Calculated properties

According to PBEsol, SbNO (#24) (remark: doubtful: two programs disagree under PBEsol) has a mean coefficient of linear thermal expansion at room temperature of 1.161 ×10⁻⁶ K⁻¹.